DFT results

Compound, Symmetry, System, Method, Remark, Result
Mo1 Rh4, I4/m, -, DFT (r2SCAN), -, spectral width of the hyperbolic regime 0.00 eV; average interband ε₂ between 800 and 2500 nm 103
Na3LuF6, R3, -, DFT (PBEsol), doubtful, hole conductivity effective mass (directional harmonic mean) 9.109 m_e
Nb2PtSe2S4, C2/m, -, r²SCAN+rVV10, -, root-mean-square displacement of Pt along one axis at 298 K 0.094 Å; root-mean-square displacement of Nb along one axis at 298 K 0.081 Å; root-mean-square displacement of Se along one axis at 298 K 0.089 Å; root-mean-square displacement of S along one axis at 298 K 0.092 Å
Zr6Cu16Al7, Fm-3m, -, DFT (r2SCAN), -, optical absorption per unit volume of a small spherical particle in water between 400 and 700 nm 18 μm²/μm³; optical absorption per unit volume of a small spherical particle in water between 700 and 1350 nm 4.8 μm²/μm³
CuCoP, F-43m, -, MACE-MPA-0 (machine-learned potential), -, softest optical mode frequency at q = 0 (negative if unstable) 191.4 cm-1
AlInP2(001) [zincblende (100)]/SrS2(112) stack, -, -, r²SCAN+rVV10 with HSE06 band edges, -, valence band discontinuity ΔEv (positive if higher in AlInP2) -0.10 eV; conduction band discontinuity ΔEc (positive if higher in AlInP2) -0.29 eV
As1 K1, P2_12_12_1, -, r²SCAN+rVV10 shifted to the HSE06 gap, -, long-wavelength refractive index 2.62; ε∞ 6.89; refractive index n (λ = 589 nm) 2.97; double refraction at long wavelengths 0.502; 589 nm birefringence 0.286; direct absorption edge (α = 1 μm⁻¹) 1.39 eV
M'-type yttrium tantalate, -, "F atom occupying an O lattice site, site 4g at 0.25 0.08 0.6", r²SCAN with HSE06 band edges, further charges may be stable, charge-state transition level (0/1+) referenced to the VBM 4.45 eV; charge-state transition level (0/1+) under the CBM 1.22 eV
Ag1 Mn1 Se4 Sn1, Imma, -, DFT (r2SCAN), -, density ρ 5.83 g/cc
L12 PuPb3, -, -, DFT (r2SCAN), -, net magnetization 0.00 μ_B/atom
molybdenum ferrite, C2/m, -, r²SCAN+U, -, energy gain of the lowest magnetic state found (collinear or noncollinear) over the trial's own order 3.4 meV per magnetic atom; non-collinear energy gain ΔE at fixed cell and atomic positions 2.7 meV per magnetic atom; angle between the nearest non-collinear spins 136 deg; energy gain of noncollinear order over the lowest collinear state 3.4 meV per magnetic atom; stabilisation energy of non-coplanar magnetic order with respect to the lowest-energy planar or collinear order 0.0 meV per magnetic atom; energy of the FM state above the lowest magnetic order (collinear or noncollinear) 209 meV per magnetic atom
Ge1 Mg1 O6 Te1, P-31c, Co atom occupying a Mg lattice site, r²SCAN with HSE06 band edges, -, full width at half maximum of the emission band at 300 K for electron capture at charge +1 0.56 eV
C8H6BrNO3, P-1, -, r²SCAN+rVV10, -, hull distance 438 meV atom⁻¹; cohesive energy 4.90 eV atom⁻¹; density ρ 2.02 g/cc
M'-lutetium tantalate, -, "Lu-on-Ta antisite defect, in the growth that favours it most", r²SCAN with HSE06 band edges, further charges may be stable, formation energy at the VBM for charge state 0 3.47 eV; formation energy at the VBM for charge state -1 4.54 eV; formation energy at the VBM for charge state -2 6.29 eV
Ce1 Cl6 Fr2 Rb1, Fm-3m, -, r²SCAN+U, -, hull distance 27 meV atom⁻¹; density ρ 3.67 g/cc
Al5 Co2 Ta1, I4/mmm, at 3 GPa, DFT (r2SCAN), -, average DOS within approximately ±0.2 eV of the Fermi level 0.154 states/eV per atom
BaAg2TiO4, I222, -, DFT (r2SCAN), -, hull distance 102 meV atom⁻¹; cohesive energy 5.06 eV atom⁻¹; density ρ 6.14 g/cc
YB12(110)/NaInS2(10-14) stack, -, -, r²SCAN+rVV10, -, shortest interfacial contact distance 1.95 Å; interfacial dipole 0.21 eV
Au1 Mg3, P6_3/mmc, -, DFT (r2SCAN), -, formation energy per atom -0.41 eV atom⁻¹
MoS2 on SnSe2, -, -, r²SCAN+rVV10 with HSE06 band edges, -, conduction band discontinuity ΔEc (positive if higher in MoS2) 0.894 eV
LiTlNpBr5, C2/c, -, r²SCAN+U, -, formation energy per atom -1.64 eV atom⁻¹
Ca2 I6 Pb1, R-3m, -, r²SCAN+rVV10, -, B/G ratio 1.88; longitudinal speed of sound 2.25 km s⁻¹; transverse elastic wave velocity vt 1.26 km s⁻¹; vm 1.40 km s⁻¹; Debye temperature 121 K; minimum lattice thermal conductivity 0.22 W m⁻¹ K⁻¹
Co1 Ta1, P6_3/mmc, -, DFT (r2SCAN), -, optical absorption per unit volume of a small spherical particle in water between 400 and 700 nm 11 μm²/μm³; optical absorption per unit volume of a small spherical particle in water between 700 and 1350 nm 3.4 μm²/μm³
Ag1 Ge1 Sc1, P-62m, p-type conduction, HSE06+SOC, -, thermopower S with 1e+18 carriers/cm³ at 600 K -8 uV/K; thermopower S with 1e+19 carriers/cm³ at 600 K -8 uV/K; thermopower S with 1e+20 carriers/cm³ at 600 K -1 uV/K; thermopower S with 1e+21 carriers/cm³ at 600 K 49 uV/K